When Na<sub>2</sub>AuO<sub>2</sub> (I4/mmm, #139) is calculated with DFT (r2SCAN), the energy above the convex hull is 69 meV atom⁻¹, the E<sub>coh</sub> per atom is 3.31 eV/atom, the density of states at the Fermi level is 0.49 per eV per atom, the γ<sub>band</sub> is 5.75 mJ/(mol K²), the density is 6.25 g cm⁻³ and the formation energy E<sub>f</sub> calculated with spin–orbit coupling (SOC) is -1.069 eV/atom.
We ran DFT (r2SCAN) on TaNb<sub>2</sub>MoCo<sub>2</sub> (Fmm2, #42) and found that its energy above the convex hull is 82 meV atom⁻¹, its E<sub>coh</sub> per atom is 6.06 eV/atom, its density of states at the Fermi level is 0.83 per eV per atom, its γ<sub>band</sub> is 11.76 mJ/(mol K²), its density is 10.74 g cm⁻³ and its formation energy E<sub>f</sub> calculated with spin–orbit coupling (SOC) is -0.078 eV/atom.
We ran PBEsol+DMFT on Rh<sub>7</sub>Ga (Fm-3m, #225) and found that its coefficient of the T-linear term in the electronic heat capacity is 24.224 mJ/(mol K²).
We ran PET-MAD, by thermodynamic integration on Y<sub>4</sub>AuGa<sub>12</sub> (Im-3m, #229) and found that its melting point predicted by a universal machine-learning interatomic potential is 1066 K, its heat of fusion by a universal potential is 265 kJ/mol and its volume change on melting (universal potential) is 7.6 %.
When Ba3PtAu (C2/m) is calculated with DFT (r2SCAN), the energy above the convex hull is 44 meV atom⁻¹, the E<sub>coh</sub> per atom is 3.75 eV/atom, the density of states at the Fermi level is 0.62 per eV per atom, the γ<sub>band</sub> is 7.25 mJ/(mol K²), the density is 7.50 g cm⁻³ and the formation energy E<sub>f</sub> calculated with spin–orbit coupling (SOC) is -0.676 eV/atom.
When Mg<sub>2</sub>Ni<sub>4</sub>ZnGe<sub>3</sub> (P-4m2, #115) is calculated with DFT (r2SCAN), the energy above the convex hull is 105 meV atom⁻¹, the E<sub>coh</sub> per atom is 3.74 eV/atom, the density of states at the Fermi level is 0.53 per eV per atom, the γ<sub>band</sub> is 12.5 mJ/(mol K²) and the density is 6.45 g cm⁻³.
When La2Sc3Ge4 (P21/c) is calculated with DFT (r2SCAN), the energy above the convex hull is 0.0 meV atom⁻¹, the E<sub>coh</sub> per atom is 4.92 eV/atom, the density of states at the Fermi level is 0.61 per eV per atom, the γ<sub>band</sub> is 12.87 mJ/(mol K²) and the density is 5.65 g cm⁻³.
We ran PBEsol+DMFT on Ru<sub>4</sub>Cu<sub>3</sub>NiP<sub>4</sub> (P-43m, #215) and found that its coefficient of the T-linear term in the electronic heat capacity is 14.44 mJ/(mol K²).
We ran PBEsol+DMFT on the (001) surface plane of CoRuP<sub>2</sub> (P2<sub>1</sub>/m, #11) (5.8 Å film) and found that its coefficient of the T-linear term in the electronic heat capacity is 10.280 mJ/(mol K²).
We ran DFT (r2SCAN) on B<sub>33</sub>Mo<sub>17</sub>Ni<sub>50</sub> glass (remark: a learned potential made the glass) and found that its phonon entropy S<sub>ph</sub> (T = 300 K) is 2.77 k_B per atom and its ZPE is 56.3 meV atom⁻¹.
We ran r2SCAN, harmonic, at constant volume on SrCa2Mg (P4mm) and found that its isochoric heat capacity at 298 K from r2SCAN harmonic lattice dynamics is 97.2 J/(mol K).
When Fe<sub>3</sub>Si (Pm-3n, #223) is calculated with DFT (r2SCAN), the energy above the convex hull is 0.0 meV atom⁻¹, the E<sub>coh</sub> per atom is 4.88 eV/atom, the density of states at the Fermi level is 0.39 per eV per atom, the γ<sub>band</sub> is 3.72 mJ/(mol K²) and the density is 6.99 g cm⁻³. Experiment gives Fe3Si (Fm-3m) a density of 7.191 g/cm³ (single crystal, 293 K).
We ran PBEsol+DMFT on Ni7Pb (P-6m2) and found that its coefficient of the T-linear term in the electronic heat capacity is 108.32 mJ/(mol K²).
We ran DFT (r2SCAN) on Sc<sub>2</sub>FeNiGa<sub>4</sub> (Amm2, #38) and found that its energy above the convex hull is 82 meV atom⁻¹, its E<sub>coh</sub> per atom is 4.11 eV/atom, its density of states at the Fermi level is 0.46 per eV per atom, its γ<sub>band</sub> is 8.64 mJ/(mol K²) and its density is 6.40 g cm⁻³.
When K<sub>3</sub>CeU<sub>3</sub>Te<sub>8</sub> (R-3m, #166) is calculated with r2SCAN+rVV10, the E<sub>coh</sub> per atom is 4.31 eV/atom, the density of states at the Fermi level is 0.24 per eV per atom, the γ<sub>band</sub> is 8.5 mJ/(mol K²) and the density is 5.70 g cm⁻³.
We ran DFT (r2SCAN) on Ca2Ag3RuO6 (C2/m) and found that its constant-volume heat capacity at 50 K is 62 J/(mol K), its constant-volume heat capacity at 100 K is 119 J/(mol K), its constant-volume heat capacity at 200 K is 202 J/(mol K), its constant-volume heat capacity at 298 K is 244 J/(mol K), its constant-volume heat capacity at 600 K is 283 J/(mol K) and its constant-volume heat capacity at 1000 K is 293 J/(mol K).
When MgTiRhZn (F-43m, #216) is calculated with DFT (r2SCAN), the energy above the convex hull is 87 meV atom⁻¹, the E<sub>coh</sub> per atom is 3.77 eV/atom, the density of states at the Fermi level is 0.71 per eV per atom, the γ<sub>band</sub> is 6.68 mJ/(mol K²) and the density is 6.60 g cm⁻³.
We ran PBEsol+DMFT on MoAlSb (I4mm, #107) and found that its coefficient of the T-linear term in the electronic heat capacity is 0.966 mJ/(mol K²).
We ran DFT (r2SCAN) on Ba8CaAu4 (C2/m) and found that its energy above the convex hull is 41 meV atom⁻¹, its E<sub>coh</sub> per atom is 2.96 eV/atom, its density of states at the Fermi level is 0.85 per eV per atom, its γ<sub>band</sub> is 26.1 mJ/(mol K²), its density is 5.01 g cm⁻³ and its formation energy E<sub>f</sub> calculated with spin–orbit coupling (SOC) is -0.490 eV/atom.
We ran DFT (r2SCAN) on Y2Au2Zn15 (R-3m) and found that its energy above the convex hull is 4 meV atom⁻¹, its E<sub>coh</sub> per atom is 2.28 eV/atom, its density of states at the Fermi level is 0.31 per eV per atom, its γ<sub>band</sub> is 14.1 mJ/(mol K²), its density is 8.57 g cm⁻³ and its formation energy E<sub>f</sub> calculated with spin–orbit coupling (SOC) is -0.328 eV/atom.
We ran DFT (r2SCAN) on Y<sub>2</sub>Au<sub>2</sub>Sn (P4<sub>2</sub>/mnm, #136) and found that its energy above the convex hull is 40 meV atom⁻¹, its E<sub>coh</sub> per atom is 4.59 eV/atom, its density of states at the Fermi level is 0.33 per eV per atom, its γ<sub>band</sub> is 3.95 mJ/(mol K²), its density is 9.82 g cm⁻³ and its formation energy E<sub>f</sub> calculated with spin–orbit coupling (SOC) is -0.945 eV/atom.
When MgHg2 (I4/mmm) is calculated with DFT (r2SCAN), the energy above the convex hull is 19 meV atom⁻¹, the E<sub>coh</sub> per atom is 1.01 eV/atom, the density of states at the Fermi level is 0.25 per eV per atom, the γ<sub>band</sub> is 1.80 mJ/(mol K²), the density is 10.84 g cm⁻³ and the formation energy E<sub>f</sub> calculated with spin–orbit coupling (SOC) is -0.184 eV/atom. In experiments on it, the formation enthalpy is -60.5 kJ/mol (298 K, Knudsen effusion mass spectrometry).
When La<sub>2</sub>PtZn<sub>3</sub>Al<sub>4</sub> (P-4m2, #115) is calculated with DFT (r2SCAN), the energy above the convex hull is 48 meV atom⁻¹, the E<sub>coh</sub> per atom is 3.88 eV/atom, the density of states at the Fermi level is 0.40 per eV per atom, the γ<sub>band</sub> is 9.4 mJ/(mol K²), the density is 6.51 g cm⁻³ and the formation energy E<sub>f</sub> calculated with spin–orbit coupling (SOC) is -0.641 eV/atom.
When CuHg<sub>3</sub>AlO<sub>5</sub> (P2<sub>1</sub>, #4) is calculated with PET-OMat, harmonic, on a structure that the potential relaxed and DFT didn't, the upper edge divided by lower edge of the lowest-frequency gap in the phonon spectrum computed with a machine-learning force field (1 without a gap) is 1, the E<sub>ZP</sub> (ML potential) is 55.1 meV atom⁻¹ and the vibrational entropy at 298 K by a learned potential is 284 J/(mol K).
When PtSbAs (P2<sub>1</sub>/c, #14) is calculated with DFT (r2SCAN), the energy above the convex hull is 42 meV atom⁻¹, the E<sub>coh</sub> per atom is 4.22 eV/atom, the density of states at the Fermi level is 0.14 per eV per atom, the γ<sub>band</sub> is 0.96 mJ/(mol K²), the density is 10.23 g cm⁻³ and the formation energy E<sub>f</sub> calculated with spin–orbit coupling (SOC) is -0.511 eV/atom.
We ran DFT (r2SCAN) on B3 BeSe and found that its S<sub>vib</sub> at 50 K is 2.8 J/(mol K), its S<sub>vib</sub> at 100 K is 11.2 J/(mol K), its S<sub>vib</sub> at 200 K is 28.4 J/(mol K), its S<sub>vib</sub> at 298 K is 42.8 J/(mol K), its S<sub>vib</sub> at 600 K is 73.4 J/(mol K) and its S<sub>vib</sub> at 1000 K is 97.8 J/(mol K).
When Ru2PtAl3 (Cmmm) is calculated with PBEsol+DMFT, the coefficient of the T-linear term in the electronic heat capacity is 3.186 mJ/(mol K²).
When HfPd<sub>6</sub>Pt (P4/mmm, #123) is calculated with DFT (r2SCAN), the energy above the convex hull is 61 meV atom⁻¹, the E<sub>coh</sub> per atom is 5.05 eV/atom, the density of states at the Fermi level is 0.81 per eV per atom, the γ<sub>band</sub> is 15.28 mJ/(mol K²), the density is 13.62 g cm⁻³ and the formation energy E<sub>f</sub> calculated with spin–orbit coupling (SOC) is -0.470 eV/atom.
When TmAgTe2 (P-421m) is calculated with r2SCAN+rVV10, the S<sub>vib</sub> at 50 K is 39.2 J/(mol K), the S<sub>vib</sub> at 100 K is 89.2 J/(mol K), the S<sub>vib</sub> at 200 K is 152.0 J/(mol K), the S<sub>vib</sub> at 298 K is 190.8 J/(mol K), the S<sub>vib</sub> at 600 K is 259.6 J/(mol K) and the S<sub>vib</sub> at 1000 K is 310.4 J/(mol K).
We ran PBEsol+DMFT on Ni<sub>6</sub>Zn<sub>2</sub>Ge (P-62m, #189) and found that its coefficient of the T-linear term in the electronic heat capacity is 22.860 mJ/(mol K²).
We ran DFT (r2SCAN) on Al<sub>23</sub>B<sub>50</sub> (P-1, #2) and found that its energy above the convex hull is 0.0 meV atom⁻¹, its E<sub>coh</sub> per atom is 5.44 eV/atom, its density of states at the Fermi level is 0.09 per eV per atom, its γ<sub>band</sub> is 15.3 mJ/(mol K²) and its density is 3.09 g cm⁻³.
When Sc<sub>5</sub>RhPt<sub>2</sub> (Pbam, #55) is calculated with DFT (r2SCAN), the energy above the convex hull is 73 meV atom⁻¹, the E<sub>coh</sub> per atom is 5.60 eV/atom, the density of states at the Fermi level is 0.71 per eV per atom, the γ<sub>band</sub> is 13.44 mJ/(mol K²), the density is 7.67 g cm⁻³ and the formation energy E<sub>f</sub> calculated with spin–orbit coupling (SOC) is -0.976 eV/atom.